Simulation summary

cubic YZn (111) grown on tetragonal strontium disulfide (001)
functional: r2SCAN+rVV10
remark: this method failed a lab check: work of separation
work of interfacial separation: 2.75 J/m²

C14H9ClN2 (P2_1)
functional: r2SCAN+rVV10
K_0: 14 GPa

AgCu2PSe4 (I-42m), (101) surface, ending in half a plane of Ag over Se, from the bulk band edges
functional: r²SCAN
surface electron affinity χ: 4.2 eV

olivine-type Mg2GeS4, S self-interstitial (S_{i}), at the allowed chemical potentials that minimize its formation energy
functional: r2SCAN with HSE06 band edges
formation energy (E_F = E_g/2): 1.48 eV

VZnO3 (P-1)
functional: r2SCAN+U
hole mass m_h at 11 degrees from [10−1]: 4.5 m_e
effective hole mass along a direction 22 degrees from the crystallographic b axis: 7.5 m_e
effective hole mass along a direction tilted 25° from the normal to the b–c plane: 17 m_e

Mo3Ta5 (P4/mmm)
functional: PET-OMat-S (machine-learned potential)
K_0: 212 GPa

AlScCO (R-3m)
functional: r²SCAN
κ_ph,a (300 K, r2SCAN BTE): 17.59 W/(m·K)
b-axis κ_l at T = 300 K obtained by solving the BTE with the r²SCAN functional: 17.59 W/(m·K)
κ_L along c at 300 K (r2SCAN-BTE): 17.19 W/(m·K)
r2SCAN BTE mean free path Λ_50 at 50% thermal conductivity accumulation at 300 K: 66.5 nm
Tr(κ_L)/3 of the isotopically pure material at 300 K (BTE, r2SCAN functional): 17.46 W/(m·K)
4-phonon to total scattering rate ratio for heat-carrying modes (phonon BTE, r2SCAN, 300 K): 4.0 %

C15H15F2N3O4S (P-1)
functional: r2SCAN+rVV10
minimum H–N interatomic distance: 1.02 angstrom
minimum C–H interatomic distance: 1.08 angstrom
minimum C–O interatomic distance: 1.23 angstrom
minimum O–N interatomic distance: 1.23 angstrom
minimum C–F interatomic distance: 1.35 angstrom
minimum C–N interatomic distance: 1.37 angstrom

NbV3Sn2C2 (P3m1)
functional: r²SCAN
density of states at the Fermi energy including spin-orbit interaction: 0.54 per eV per atom

LaNi2Ir3 (P6/mmm)
functional: r²SCAN
mean atomic volume: 16 Å³ per atom

ZnTiSb (P4/nmm)
functional: PBEsol
softest optical mode frequency at q = 0 (negative if unstable): 67.47 1/cm

La6AsSe2S3 (C2/m)
functional: r2SCAN+rVV10
C11: 184 GPa
C12: 26.2 GPa
C13: 31.8 GPa
C22: 135 GPa
C23: 81.3 GPa
C33: 127 GPa

La3CF5 (C2/c)
functional: r²SCAN
C46: 1.0 GPa

Li2AgRuF8 (Cmmm)
functional: r²SCAN
EFG V_zz (Ru): 11.1 ×10²¹ V/m²
asymmetry parameter η of the Ru EFG tensor: 0.16
absolute value of eQV_zz/h at the ruthenium nucleus: 123 MHz
position of the highest-frequency peak in the ruthenium NQR spectrum: 36.8 MHz

RbSb2C2O4F5 (P2_12_12_1)
functional: r²SCAN
Rb 4p PDOS per atom integrated over occupied states: 6.0
band center ε_4p − E_VBM of occupied Rb states: -8.62 eV
Sb 5s PDOS per atom integrated over occupied states: 1.7
band center ε_5s − E_VBM of occupied Sb states: -5.72 eV
Sb 5p PDOS per atom integrated over occupied states: 1.2
band center ε_5p − E_VBM of occupied Sb states: -4.16 eV

ZnBaGeSe4 (Ama2), calculated at 600 K
functional: r2SCAN+rVV10
phonon frequency below which 50% of the heat is carried: 30 1/cm
phonon frequency below which 90% of the heat is carried: 88 1/cm

Ga4Mg2La (Immm)
functional: r²SCAN
C44: 20.9 GPa
C55: 38.5 GPa
C66: 39.0 GPa

W7Ta (Immm)
functional: EAM (force field)
mean atomic volume: 16 Å³ per atom

ZrCl3 (zirconium trichloride) (P6_3/mcm)
functional: r2SCAN+rVV10
daylight transmittance of a 10 nm film: 98 %
hyperbolic bandwidth: 2.06 eV
average imaginary part of the interband relative permittivity (800–2500 nm): 0.18

W3MoTe2Se6 (P3m1)
functional: r2SCAN+rVV10
pressure coefficient of the band gap dE_g/dP: 58.9 meV/GPa
calculated dE_g/d ln V: -2.26 eV
calculated volume deformation potential of the minimum direct band gap: -2.26 eV
B: 38.3 GPa

C6H4Cl2MnN2 (P2_1/c)
functional: HSE06
calculated band gap E_g: 3.4 eV

MnLi2Br5 (Cm)
functional: r2SCAN+U+rVV10 shifted to the HSE06 gap
calculated excess of the optical onset over the energy gap: 0.28 eV
photon energy hν at the 10 per micron onset of direct absorption: 2.04 eV
photovoltaic efficiency limit of a 0.5 μm film from direct optical transitions: 22.6 %

CuNi(10-11) surface (R-3m), 6.4 Å thick layer
functional: PBEsol+DMFT
largest persistent d-electron local moment in the paramagnet: 0.512 Bohr magnetons
highest instantaneous on-site magnetic moment of the d electrons: 1.027 Bohr magnetons
effective mass enhancement: 3.063

TiNbV2N4 (P4/mmm), on the lattice of ZrNbV2N4
functional: r²SCAN
average nearest-neighbor distance ⟨d_NN⟩: 2.164 angstrom
average of the 6 shortest interatomic distances from the Ti site: 2.178 angstrom